{"formula": "HfTiFe3P2", "sg": "R3m", "xc": "DFT (PBEsol)", "extinction coefficient κ (λ = 193 nm)": 2.404}
{"formula": "Ba3GeTe4", "sg": "P4/mmm, no. 123", "xc": "DFT (r2SCAN)", "remark": "doubtful: two programs disagree under PBEsol", "extinction coefficient κ (λ = 193 nm)": 1.734}